compound	symmetry	method	result
Al$_4$Au$_2$Sr$_3$	C2/m, no. 12	DFT (r2SCAN)	absorption of a small sphere in water (400 to 700 nm) 37 μm²/μm³; absorption of a small sphere in water (700 to 1350 nm) 5.4 μm²/μm³
CoKCs$_2$F$_6$	Immm, no. 71	r2SCAN+U	mean Bader charge (Cs) 0.92 e; mean Bader charge (K) 0.89 e; mean Bader charge (Co) 1.99 e; mean Bader charge (F) -0.79 e
Cd4Te3Se	R3m	DFT (r2SCAN)	powder d 49.2 pm/V; largest d with pump and harmonic polarised alike 83.2 pm/V; Miller ratio 0.190 pm/V
GaBa$_4$Ge$_3$	Pmm2, no. 25	DFT (r2SCAN)	nearest neighbours (Ga–Ge) 2.66 Å; nearest neighbours (Ge–Ge) 2.66 Å; nearest neighbours (Ba–Ge) 3.44 Å; nearest neighbours (Ba–Ga) 3.47 Å